Calculated properties

At the r2SCAN level, YSc2Al in Immm shows an E_hull of 47 meV per atom, a cohesion energy of 4.18 eV atom⁻¹, a DOS at the Fermi level of 1.03 per eV per atom, a bare electronic specific heat coefficient γ of 9.68 mJ/(mol K²) and a density ρ of 3.51 g/cm³. At the r2SCAN+rVV10 level, K2Pu2Cl7 in Cmmm shows an E_hull of 34 meV per atom, a cohesion energy of 4.07 eV atom⁻¹, a DOS at the Fermi level of 0.72 per eV per atom, a bare electronic specific heat coefficient γ of 18.6 mJ/(mol K²), a density ρ of 4.08 g/cm³ and a heat of formation with spin-orbit effects included of -2.351 eV atom⁻¹. At the r2SCAN level, ScHfCo4 in F-43m shows an E_hull of 18 meV per atom, a cohesion energy of 5.15 eV atom⁻¹, a DOS at the Fermi level of 0.92 per eV per atom, a bare electronic specific heat coefficient γ of 13.08 mJ/(mol K²), a density ρ of 9.36 g/cm³ and a heat of formation with spin-orbit effects included of -0.272 eV atom⁻¹. According to PBEsol+DMFT, LaNiGeN in P4/nmm has a Sommerfeld coefficient γ of 5.076 mJ/(mol K²). According to r2SCAN, BaNb2O6 in Pbam has a phonon entropy S_ph(50 K) of 18.0 J/(mol K), a phonon entropy S_ph(100 K) of 54.9 J/(mol K), a phonon entropy S_ph(200 K) of 131.4 J/(mol K), a phonon entropy S_ph(298 K) of 194.4 J/(mol K), a phonon entropy S_ph(600 K) of 330.3 J/(mol K) and a phonon entropy S_ph(1000 K) of 440.1 J/(mol K). At the r2SCAN level, the compound Au5Zn8 shows a volume change on formation from the elements of -0.955 %, a Δ_fH of -230 kJ/mol and an E_hull (compound itself excluded from the hull) of 22 kJ/mol. According to PBEsol+DMFT, Co2AlGe in Fm-3m has a Sommerfeld coefficient γ of 25.116 mJ/(mol K²). At the r2SCAN level, Ba6Rh2PtAg in R3 shows an E_hull of 77 meV per atom, a cohesion energy of 3.47 eV atom⁻¹, a DOS at the Fermi level of 0.71 per eV per atom, a bare electronic specific heat coefficient γ of 16.7 mJ/(mol K²), a density ρ of 5.64 g/cm³ and a heat of formation with spin-orbit effects included of -0.288 eV atom⁻¹. According to r2SCAN, Rb2PdC2 in P-3m1 has a C_V at 50 K of 51.5 J/(mol K), a C_V at 100 K of 75.0 J/(mol K), a C_V at 200 K of 96.0 J/(mol K), a C_V at 298 K of 105.5 J/(mol K), a C_V at 600 K of 115.0 J/(mol K) and a C_V at 1000 K of 120.0 J/(mol K). At the PBEsol+DMFT level, vanadium phosphide (VP) in I41md shows a Sommerfeld coefficient γ of 0.606 mJ/(mol K²). According to PBEsol+DMFT, RhCoZnSn(1 1 0) surface in F-43m (6.4-Å-thick slab) has a Sommerfeld coefficient γ of 21.560 mJ/(mol K²). According to PBEsol+DMFT, Zr3NiO in Cmcm ((010) plane strained biaxially by -0.75%) has a Sommerfeld coefficient γ of 8.335 mJ/(mol K²). At the r2SCAN level, Ca4Pd in Ibam shows an E_hull of 47 meV per atom, a cohesion energy of 2.78 eV atom⁻¹, a DOS at the Fermi level of 0.75 per eV per atom, a bare electronic specific heat coefficient γ of 8.85 mJ/(mol K²) and a density ρ of 2.55 g/cm³. At the r2SCAN level, Mg4CuGa5 in I4 shows an E_hull of 100 meV per atom, a cohesion energy of 2.57 eV atom⁻¹, a DOS at the Fermi level of 0.26 per eV per atom, a bare electronic specific heat coefficient γ of 6.0 mJ/(mol K²) and a density ρ of 4.42 g/cm³. According to r2SCAN+rVV10, AuGa2Te4 in P-42m has an E_hull of 50 meV per atom, a cohesion energy of 3.09 eV atom⁻¹, a DOS at the Fermi level of 0.45 per eV per atom, a bare electronic specific heat coefficient γ of 7.49 mJ/(mol K²), a density ρ of 6.62 g/cm³ and a heat of formation with spin-orbit effects included of -0.244 eV atom⁻¹. At the PBEsol+DMFT level, InNiSn in F-43m shows a Sommerfeld coefficient γ of 2.793 mJ/(mol K²). At the PBEsol+DMFT level, MgZr2Ti in P4/mmm shows a Sommerfeld coefficient γ of 8.676 mJ/(mol K²). According to r2SCAN+rVV10, PdGeBi in C2/m has an E_hull of 122 meV per atom, a cohesion energy of 3.85 eV atom⁻¹, a DOS at the Fermi level of 0.38 per eV per atom, a bare electronic specific heat coefficient γ of 2.64 mJ/(mol K²), a density ρ of 9.69 g/cm³ and a heat of formation with spin-orbit effects included of -0.149 eV atom⁻¹. According to r2SCAN, Tb2Re3Si5 in P4/mnc (remark: 4f levels left out) has an E_hull of 0.0 meV per atom, a DOS at the Fermi level of 0.36 per eV per atom, a bare electronic specific heat coefficient γ of 8.6 mJ/(mol K²), a density ρ of 10.19 g/cm³ and a heat of formation with spin-orbit effects included of -0.624 eV atom⁻¹. According to PET-MAD, harmonic, on a structure that the potential relaxed and DFT didn't, Lu2SnO4 in C2/c has an ω_upper/ω_lower of the lowest phonon gap (MLIP, 1 if none) of 1.07, a MLIP zero-point energy E_ZPE of 54.2 meV per atom and a MLIP vibrational entropy S_vib at 298 K of 170.8 J/(mol K). According to r2SCAN, Ti4Pt4Sn3Si in P-43m has an average linear thermal expansion coefficient at 300 K of 7.030 ppm/°C, a mode-averaged Grüneisen parameter at T = 300 K of 1.648, a Cp (300 K) of 280.8 J/(mol K) and an entropy at 298.15 K of 375.0 J/(mol K). At the PET-OMat, harmonic, on a structure that the potential relaxed and DFT didn't level, Ti2AuGa in Cmcm shows an ω_upper/ω_lower of the lowest phonon gap (MLIP, 1 if none) of 1, a MLIP zero-point energy E_ZPE of 28.5 meV per atom and a MLIP vibrational entropy S_vib at 298 K of 142.8 J/(mol K). According to r2SCAN, Pu2Pt3Si5 in Ibam has an E_hull of 0.0 meV per atom, a cohesion energy of 5.62 eV atom⁻¹, a DOS at the Fermi level of 0.49 per eV per atom, a bare electronic specific heat coefficient γ of 11.5 mJ/(mol K²), a density ρ of 11.65 g/cm³ and a heat of formation with spin-orbit effects included of -0.918 eV atom⁻¹. At the r2SCAN level, CaInSn4 in Cmmm shows an E_hull of 172 meV per atom, a cohesion energy of 3.03 eV atom⁻¹, a DOS at the Fermi level of 0.49 per eV per atom, a bare electronic specific heat coefficient γ of 6.84 mJ/(mol K²), a density ρ of 6.38 g/cm³ and a heat of formation with spin-orbit effects included of -0.112 eV atom⁻¹.